{"compound": "Mg2SiGeO6", "space_group": "R3", "method": "r²SCAN+rVV10", "cell volume (hexagonal axes) [Å³]": 275.5, "number of atoms in the cell": 30}
{"compound": "orthorhombic Ru3TaSc2Si3", "space_group": "No. 38", "method": "PET-MAD-S 1.6 (machine-learned potential)", "cell volume (Z = 2) [Å³]": 271.2}
{"compound": "monoclinic Ag3Au2", "space_group": "No. 10", "method": "DFT-LDA", "cell volume V [Å³]": 163.8, "number of formula units Z": 2}
{"compound": "cubic LiBC4N4 (LiTCB)", "space_group": "No. 215", "method": "DFT (PBE)", "volume of the conventional unit cell [Å³]": 170.1, "number of atoms in the cell": 10}
{"compound": "triclinic AgAu3Pt", "space_group": "No. 1", "method": "EAM (force field)", "unit-cell volume [Å³]": 164.0, "number of formula units Z": 2, "volume per atom [Å³]": 16.40}
{"compound": "orthorhombic GaTh", "space_group": "No. 63", "method": "DFT (PBE)", "volume of the conventional unit cell [Å³]": 206.3, "number of atoms in the cell": 8, "volume per atom [Å³]": 25.79}
{"compound": "triclinic Co3TeO6 (cobalt orthotellurate)", "space_group": "No. 2", "method": "PBE+U", "unit-cell volume [Å³]": 230.8, "number of atoms in the cell": 20}
{"compound": "TaCo2B4", "space_group": "Immm", "method": "r2SCAN meta-GGA", "volume of the unit cell (Z = 2) [Å³]": 116.9}
{"compound": "Cs2KInCl6", "space_group": "R-3", "method": "Hartree-Fock", "unit cell volume (hexagonal axes) [Å³]": 1105, "number of formula units Z": 3, "volume per atom [Å³]": 36.84}
{"compound": "HfZrO4 (hafnium zirconate)", "space_group": "No. 65", "method": "DFT (PBEsol)", "unit cell volume (12 atoms) [Å³]": 150.4, "volume per atom [Å³]": 12.53}
{"compound": "bcc elemental iron", "space_group": "No. 229", "method": "r²SCAN+rVV10", "cell volume (2 atoms) [Å³]": 23.18}
{"compound": "SnSi4Ge2C", "space_group": "Cm", "method": "PET-OMAD-S (machine-learned potential)", "cell volume [Å³]": 303.4, "number of formula units Z": 2}
{"compound": "ScAsTe", "space_group": "P4/nmm", "method": "r²SCAN+rVV10", "conventional cell volume [Å³]": 132.2, "number of formula units Z": 2, "volume per atom [Å³]": 22.03}
{"compound": "rhombohedral Si5Ge2Sn3", "space_group": "No. 160", "method": "GFN1-xTB (tight binding)", "conventional cell volume (hexagonal axes) [Å³]": 762.3, "number of formula units Z": 3}
{"compound": "rhombohedral Sc2SbAs", "space_group": "No. 166", "method": "optB88-vdW", "conventional cell volume (hexagonal axes, 12 atoms) [Å³]": 275.6}
{"compound": "Ta2VWC2", "space_group": "P3m1", "method": "MACE-MPA-0 (machine-learned potential)", "unit cell volume [Å³]": 77.29, "number of formula units Z": 1, "volume per atom [Å³]": 12.88}
{"compound": "tetragonal In2HfMg", "space_group": "No. 123", "method": "r2SCAN meta-GGA", "unit cell volume [Å³]": 87.36, "number of formula units Z": 1, "volume per atom [Å³]": 21.84}
{"compound": "LiLa4Tl3", "space_group": "Im-3m", "method": "r2SCAN meta-GGA", "unit-cell volume (Z = 2) [Å³]": 496.5}
{"compound": "Cu6S5Se", "space_group": "C222", "method": "r2SCAN meta-GGA", "volume of the conventional unit cell (Z = 2) [Å³]": 424.3, "volume per atom [Å³]": 17.68}
{"compound": "hexagonal Al2ScP3", "space_group": "No. 187", "method": "PET-OMAD-S (machine-learned potential)", "conventional cell volume [Å³]": 100.5, "number of formula units Z": 1}
{"compound": "cubic ZnO (zinc monoxide)", "space_group": "No. 216", "method": "DFT (PBE)", "unit cell volume [Å³]": 99.18, "number of formula units Z": 4}
{"compound": "rhombohedral Sn5S2SeTe2", "space_group": "No. 166", "method": "PET-MAD-S 1.6 (machine-learned potential)", "conventional cell volume (hexagonal axes) [Å³]": 846.6, "number of formula units Z": 3}
{"compound": "hexagonal In3ZnAg3", "space_group": "No. 194", "method": "r2SCAN meta-GGA", "conventional cell volume [Å³]": 286.0, "number of atoms in the cell": 14}
{"compound": "cubic double perovskite strontium aluminum niobate", "method": "r2SCAN meta-GGA", "volume of the unit cell [Å³]": 472.4, "number of formula units Z": 4}
{"compound": "spinel Cr4FeCuS8", "method": "r2SCAN meta-GGA", "volume of the conventional unit cell (56 atoms) [Å³]": 972.2}
{"compound": "ScIn2AlN4", "space_group": "Fmmm", "method": "DFT (PBE)", "unit cell volume (64 atoms) [Å³]": 741.5}
{"compound": "monoclinic Ca12N4AsP3", "space_group": "No. 6", "method": "PET-MAD-S 1.6 (machine-learned potential)", "unit cell volume (Z = 1) [Å³]": 418.4}
{"compound": "tetragonal ZnMg4O5", "space_group": "No. 87", "method": "HSE06 hybrid DFT", "cell volume V [Å³]": 187.5, "number of formula units Z": 2, "volume per atom [Å³]": 9.375}
{"compound": "monoclinic UAl2O6", "space_group": "No. 12", "method": "r2SCAN meta-GGA", "unit cell volume [Å³]": 192.4, "number of formula units Z": 2, "volume per atom [Å³]": 10.69}
{"compound": "rock-salt hafnium(III) nitride", "method": "DFT (PBE)", "unit cell volume (Z = 4) [Å³]": 94.35}
{"compound": "cubic NiIrSi", "space_group": "No. 216", "method": "MACE-MPA-0 (machine-learned potential)", "unit cell volume (Z = 4) [Å³]": 171.9, "volume per atom [Å³]": 14.32}
{"compound": "monoclinic Al5Cu2NiIr2", "space_group": "No. 8", "method": "MACE-MPA-0 (machine-learned potential)", "volume of the unit cell [Å³]": 291.3, "number of atoms in the cell": 20, "volume per atom [Å³]": 14.56}